Calculated properties

Crystal, Symmetry, Case, experiment, Method, Remark, Heat of formation [eV per atom]
rhombohedral Ca2InSbO6, "R3, rhombohedral", -, -, revTPSS, doubtful: it includes the strain energy of another functional's geometry, -2.23
tetragonal Al2WO6, "P4_2/mnm, tetragonal", -, -, DFT-r2SCAN, -, -2.87
CuIn3As2S2, P-4m2, -, -, DFT-PBEsol, -, -0.33
trigonal MgTiCu2Ga2, "P-3m1, trigonal", -, -, PET-OMAD-S (machine-learned potential), -, -0.31
monoclinic Li5InO4, "C2/m, monoclinic", -, -, DFT-r2SCAN, -, -1.88
triclinic AgPI3, "P-1, triclinic", -, -, r²SCAN+rVV10, -, -0.10
InSe3, P2/c, -, -, DFT-HSE06, -, -0.34
Mg(VxAl1−x)2O4 (x = 0.75), "I4_1/a, tetragonal", configurationally random alloy, -, r²SCAN+U, -, -2.85
rhombohedral CdAlSbS, "R3m, rhombohedral", -, -, DFT-r2SCAN, -, -0.58
orthorhombic AgZnInTe3, "C222_1, orthorhombic", -, -, DFT-r2SCAN, -, -0.43
rhombohedral Ti2SiTe2, "R-3m, rhombohedral", -, -, optB86b-vdW, -, -0.62
tetragonal Ba2HfSe4, "I4/mmm, tetragonal", -, -, DFT-HSE06, -, -1.97
monoclinic Ti2GeWN6, "Pc, monoclinic", -, -, DFT-r2SCAN, -, -0.96
A15 Nb3Au, -, -, -, DFT-r2SCAN, -, -0.13
orthorhombic CsRbCdBr4, "Ama2, orthorhombic", -, -, r²SCAN+rVV10, -, -1.60
Ir1−xAlx (x = 0.254), "Fm-3m, cubic", configurationally random alloy, -, DFT-r2SCAN, -, -0.36
L10 MnIr, "P4/mmm, tetragonal", -, -, DFT-r2SCAN, -, -0.47
cubic SrScIr4, "F-43m, cubic", -, -, PET-OMat-S (machine-learned potential), -, -0.44
orthorhombic Sc2Cr4Ge5, "Ibam, orthorhombic", -, -, DFT-r2SCAN, -, -0.36
tetragonal UPd5Ag2, "I4/mmm, tetragonal", -, -, DFT-r2SCAN, -, -0.41
hexagonal LaAl12O19, "P6_3mc, hexagonal", -, -, DFT-r2SCAN, -, -3.26
orthorhombic SrZnInGa2, "Imm2, orthorhombic", -, -, DFT-HSE06, -, -0.39
cubic red copper oxide (Cu2O), "Pn-3m, cubic", -, formation enthalpy = -168.6 kJ/mol (cubic), DFT-r2SCAN, -, -0.49
TaCo9Al2, P4/mmm, -, -, DFT-r2SCAN, -, -0.17
trigonal Hf3NbFe8, "P3m1, trigonal", -, -, DFT-r2SCAN, -, -0.19
tetragonal CrFe2GaC, "P4/mmm, tetragonal", -, -, DFT-r2SCAN, -, 0.04
Ag2CrF8, P-1, -, -, DFT-r2SCAN, -, -1.92
hexagonal SnSi2, "P6/mmm, hexagonal", -, -, DFT-PBEsol, -, 0.35
Pb3VCl8, C222, -, -, r²SCAN+U+rVV10, -, -1.34
AgAuAl2, Pm, 1 + 1 superlattice, -, DFT-PBEsol, -, -0.26
orthorhombic ordered Ta0.25Nb0.75S2, "Immm, orthorhombic", -, -, DFT-HSE06, -, -0.97
cubic CoRhGa2, "Fm-3m, cubic", -, -, DFT-r2SCAN, -, -0.45